First-principles data

ScAgSSe [Cm]
functional: optPBE-vdW
volume: 21.3 Å^3/atom